With SCAN+rVV10, we obtain for a neutral N vacancy in OsCd2C6N6 (P-31m) (30-atom cell) a total spin moment m$_{s}$ of the cell of 1.001 Bohr magnetons and a highest spin moment of any atom of 0.252 Bohr magnetons.
Calculations on neutral interstitial oxygen in V$_{2}$OF$_{4}$ (P$\bar{1}$) (28-atom cell) with LDA yield a total spin moment m$_{s}$ of the cell of 14 Bohr magnetons and a highest spin moment of any atom of 1.913 Bohr magnetons.
Calculations on a lutetium-for-tungsten substitution (6-fold site) in La$_{2}$W$_{2}$O$_{9}$ (P$\bar{1}$) (1 in 4) with PBEsol yield a total spin moment m$_{s}$ of the cell of 3 Bohr magnetons and a highest spin moment of any atom of 0.564 Bohr magnetons.
With r²SCAN, we obtain for a gallium-for-carbon substitution (site 1 of 2) in K$_{3}$ReC$_{4}$N$_{4}$O$_{2}$ (P$\bar{1}$) (1 in 8) a total spin moment m$_{s}$ of the cell of 1 Bohr magnetons and a highest spin moment of any atom of 0.657 Bohr magnetons.
With PBEsol, we obtain for Ga substituting for V in MgVO3 (Cmcm) (1 in 6) a total spin moment m$_{s}$ of the cell of 4 Bohr magnetons and a highest spin moment of any atom of 0.646 Bohr magnetons.
With optB88-vdW, we obtain for a bismuth-for-titanium substitution in Ca$_{4}$TiN$_{4}$ (P$\bar{1}$) (1 in 4) a total spin moment m$_{s}$ of the cell of 1 Bohr magnetons and a highest spin moment of any atom of 0.355 Bohr magnetons.
With PBEsol+U, we obtain for a nickel-for-tellurium substitution in TeO$_{2}$ (P2$_{1}$2$_{1}$2$_{1}$) (12.5% Ni) a total spin moment m$_{s}$ of the cell of 2 Bohr magnetons and a highest spin moment of any atom of 1.801 Bohr magnetons.
Calculations on S substituting for F in a sheet of UO2F2 (1 in 14) with PBEsol yield a total spin moment m$_{s}$ of the cell of 1 Bohr magnetons and a highest spin moment of any atom of 0.589 Bohr magnetons.
With TASK, we obtain for Ga substituting for Ge in EuHgGeSe4 (Ama2) (1 in 4) a total spin moment m$_{s}$ of the cell of 27 Bohr magnetons and a highest spin moment of any atom of 6.427 Bohr magnetons.
With r²SCAN, we obtain for a tellurium-for-calcium substitution (site 2 of 2) in Ca$_{3}$V$_{2}$O$_{8}$ (C2/m) (1 in 12) a total spin moment m$_{s}$ of the cell of 2 Bohr magnetons.
Calculations on a nitrogen-for-oxygen substitution in Cs$_{2}$IrOCl$_{5}$ (Cmcm) (1 in 4) with PBEsol (remark: doubtful: the moment doesn't fit the electron count, so bands are partly filled on this k-mesh) yield a total spin moment m$_{s}$ of the cell of 6.873 Bohr magnetons and a highest spin moment of any atom of 0.776 Bohr magnetons.
With r2SCAN+rVV10, we obtain for a titanium-for-yttrium substitution in Ba$_{3}$YSb$_{3}$ (C2/c) (1 in 4) a total spin moment m$_{s}$ of the cell of 1 Bohr magnetons and a highest spin moment of any atom of 1.041 Bohr magnetons.
With r2SCAN+rVV10, we obtain for Cd substituting for Y in M'-YTaO4 (P2/c) (1 in 4) a total spin moment m$_{s}$ of the cell of 1 Bohr magnetons and a highest spin moment of any atom of 0.174 Bohr magnetons.
Calculations on a lutetium-for-barium substitution (8-fold site) in Ba$_{6}$Ni$_{5}$O$_{15}$ (R32) (1 in 6) with PBEsol+U yield a total spin moment m$_{s}$ of the cell of 5 Bohr magnetons and a highest spin moment of any atom of 1.950 Bohr magnetons.
With r²SCAN, we obtain for a gold-for-copper substitution in CuNb$_{2}$O$_{6}$ (P$\bar{1}$) (1 in 4) (remark: not the ground state; doubtful: two programs disagree under PBEsol) a total spin moment m$_{s}$ of the cell of 2 Bohr magnetons.
Calculations on a bismuth-for-barium substitution in cubic perovskite BaZrO$_{3}$ (1 in 8) with r²SCAN (remark: doubtful) yield a total spin moment m$_{s}$ of the cell of 0.181 Bohr magnetons and a highest spin moment of any atom of 0.038 Bohr magnetons.
With HSE03, we obtain for a manganese-for-bismuth substitution in La$_{4}$BiAs$_{2}$Se (P2/m) (1 in 4) a total spin moment m$_{s}$ of the cell of 5.756 Bohr magnetons and a highest spin moment of any atom of 5.079 Bohr magnetons.
With MN15, we obtain for a selenium-for-bromine substitution in Rb$_{2}$PtBr$_{2}$I$_{4}$ (I4/mmm) (1 in 8) a total spin moment m$_{s}$ of the cell of 1 Bohr magnetons and a highest spin moment of any atom of 0.529 Bohr magnetons.
With MS2, we obtain for a lithium-for-zirconium substitution in zircon (ZrSiO$_{4}$) (1 in 6) a total spin moment m$_{s}$ of the cell of 3 Bohr magnetons and a highest spin moment of any atom of 0.319 Bohr magnetons.
With AM05, we obtain for K substituting for Sr in Sr2ZnWO6 (I4/m) (1 in 6) (remark: doubtful: the moment doesn't fit the electron count, so bands are partly filled on this k-mesh) a total spin moment m$_{s}$ of the cell of 0.650 Bohr magnetons and a highest spin moment of any atom of 0.043 Bohr magnetons.
With PBEsol+SOC, we obtain for a sulfur-for-fluorine substitution in RaMoF$_{6}$ (R$\bar{3}$m) (1 in 18) a total spin moment m$_{s}$ of the cell of 4.961 Bohr magnetons, a highest spin moment of any atom of 1.657 Bohr magnetons and a max. abs. orbital moment on a single atom of 0.270 Bohr magnetons.
With PBEsol+D3(BJ), we obtain for an arsenic-for-tellurium substitution in CuAlSTe (Cc) (1 in 10) (remark: doubtful: the moment doesn't fit the electron count, so bands are partly filled on this k-mesh) a total spin moment m$_{s}$ of the cell of 0.528 Bohr magnetons and a highest spin moment of any atom of 0.064 Bohr magnetons.
Calculations on As substituting for O (6-fold site) in KNbO3 (Amm2) (1 in 18) with PBEsol yield a total spin moment m$_{s}$ of the cell of 1 Bohr magnetons and a highest spin moment of any atom of 0.401 Bohr magnetons.
Calculations on a nickel-for-iridium substitution in Hf$_{2}$MnIr (Fm$\bar{3}$m) (1 in 8) with r²SCAN (remark: doubtful) yield a total spin moment m$_{s}$ of the cell of 1.761 Bohr magnetons and a highest spin moment of any atom of 0.870 Bohr magnetons.
With GAM, we obtain for selenium-site arsenic (As_Se) in tetragonal BeAg2GeSe4 (No. 82) (1 in 16) a total spin moment m$_{s}$ of the cell of 1 Bohr magnetons and a highest spin moment of any atom of 0.238 Bohr magnetons.
With LDA, we obtain for Bi substituting for W in WMo3Se7Te (P3m1) (1 in 4) (remark: doubtful: the moment doesn't fit the electron count, so bands are partly filled on this k-mesh) a total spin moment m$_{s}$ of the cell of 0.555 Bohr magnetons and a highest spin moment of any atom of 0.124 Bohr magnetons.
Calculations on a neutral Na interstitial in NaAgCl6 (P-1) (32-atom cell) with rVV10 (remark: doubtful) yield a total spin moment m$_{s}$ of the cell of 1 Bohr magnetons.
With vdW-DF-cx, we obtain for a neutral bromine monovacancy in NbCl$_{2}$BrI (Immm) (30-atom cell) (remark: doubtful: the moment doesn't fit the electron count, so bands are partly filled on this k-mesh) a total spin moment m$_{s}$ of the cell of 1.983 Bohr magnetons and a highest spin moment of any atom of 0.886 Bohr magnetons.
With LDA, we obtain for a neutral antimony monovacancy in Ga$_{6}$P$_{5}$Sb (P3m1) (48-atom cell) (remark: doubtful) a total spin moment m$_{s}$ of the cell of 1 Bohr magnetons and a highest spin moment of any atom of 0.203 Bohr magnetons.
With PBEsol, we obtain for a copper-for-tin substitution in Sr2PbO4-type Cd$_{2}$SnO$_{4}$ (1 in 4) a total spin moment m$_{s}$ of the cell of 0.999 Bohr magnetons and a highest spin moment of any atom of 0.388 Bohr magnetons.
With r2SCAN+rVV10, we obtain for an iron-for-magnesium substitution in geikielite (MgTiO$_{3}$) (1 in 8) a total spin moment m$_{s}$ of the cell of 4 Bohr magnetons and a highest spin moment of any atom of 3.559 Bohr magnetons.
With HSE06, we obtain for Sb substituting for Pb in YCuPbS3 (Pnma) (1 in 8) a total spin moment m$_{s}$ of the cell of 1 Bohr magnetons and a highest spin moment of any atom of 0.374 Bohr magnetons.